{"formula": "GaBAs2", "sg": "P-4m2", "xc": "MACE-MPA-0 (machine-learned potential)", "cell volume V (Z = 1) [Å³]": 74.12, "volume per atom [Å³]": 18.53}
{"formula": "Sn4C3Ge", "sg": "P3m1", "xc": "optB88-vdW", "cell volume V (8 atoms) [Å³]": 160.1}
{"formula": "SrSi2", "sg": "P-3m1", "xc": "WC", "cell volume V [Å³]": 69.27, "number of formula units Z": 1}
{"formula": "CdScCeH7", "sg": "P1", "xc": "r2SCAN+rVV10", "cell volume V [Å³]": 396.4, "number of formula units Z": 4, "volume per atom [Å³]": 9.910}
{"formula": "BiBaF6", "sg": "R-3m", "xc": "SevenNet-l3i5 (machine-learned potential)", "cell volume V (hexagonal axes) [Å³]": 406.8, "number of atoms in the cell": 24}
{"formula": "Ga3Fe2Mn4", "sg": "P-3m1", "xc": "r2SCAN", "cell volume V (9 atoms) [Å³]": 122.3, "volume per atom [Å³]": 13.59}
{"formula": "PdNiSi2", "sg": "Pmn2_1", "xc": "PBE", "cell volume V [Å³]": 109.7, "number of formula units Z": 2}
{"formula": "AlFe2Mn", "sg": "F-43m", "xc": "SCAN", "remark": "not the ground state", "cell volume V [Å³]": 197.1, "number of formula units Z": 4}
{"formula": "CsCl-type AlRh", "xc": "PBEsol", "cell volume V [Å³]": 26.27, "number of formula units Z": 1, "volume per atom [Å³]": 13.14}
{"formula": "SrMgCu2Zn2", "sg": "P-3m1", "xc": "PET-OMAD-S (machine-learned potential)", "cell volume V [Å³]": 113.5, "number of atoms in the cell": 6, "volume per atom [Å³]": 18.91}
{"formula": "Al2Au2Zn2Sr", "sg": "R-3m", "xc": "rev-vdW-DF2", "cell volume V (hexagonal axes, 21 atoms) [Å³]": 437.0}
{"formula": "La3Te4", "sg": "I-43d", "xc": "r2SCAN+rVV10", "cell volume V (Z = 4) [Å³]": 900.5, "volume per atom [Å³]": 32.16}
{"formula": "Be3Zn4S5Se2", "sg": "R3m", "xc": "r2SCAN", "cell volume V (hexagonal axes) [Å³]": 763.5, "number of atoms in the cell": 42}
{"formula": "cubic AlAs", "xc": "PBEsol", "cell volume V (8 atoms) [Å³]": 182.7}
{"formula": "Ga3As2Sb", "sg": "Cm", "xc": "SevenNet-l3i5 (machine-learned potential)", "cell volume V (24 atoms) [Å³]": 615.2}
{"formula": "Au2MgSiTe4", "sg": "I-4", "xc": "HSE06", "cell volume V (Z = 2) [Å³]": 487.5}
{"formula": "NiCu", "sg": "Pm-3m", "xc": "PBEsol", "cell volume V [Å³]": 21.69, "number of formula units Z": 1}
{"formula": "Sn2SeTe", "sg": "P4mm", "xc": "rev-vdW-DF2", "cell volume V [Å³]": 109.3, "number of formula units Z": 1, "volume per atom [Å³]": 27.31}
{"formula": "GeO2", "sg": "C2/c", "xc": "PET-OMat-S (machine-learned potential)", "cell volume V [Å³]": 398.9, "number of formula units Z": 8, "volume per atom [Å³]": 16.62}
{"formula": "Cu4PtCo2", "sg": "P1", "xc": "PBEsol", "cell volume V (Z = 1) [Å³]": 81.89}
{"formula": "AlRbTe2", "sg": "C2/c", "xc": "LDA", "cell volume V (16 atoms) [Å³]": 568.6}
{"formula": "PdMg2", "sg": "P6_222", "xc": "PET-OMat-S (machine-learned potential)", "cell volume V [Å³]": 346.4, "number of atoms in the cell": 18}
{"formula": "TiNbMoCu", "sg": "F-43m", "xc": "optB88-vdW", "cell volume V [Å³]": 252.0, "number of atoms in the cell": 16, "volume per atom [Å³]": 15.75}
{"formula": "MgTe3", "sg": "P-42_1m", "xc": "PBEsol", "cell volume V (8 atoms) [Å³]": 262.2}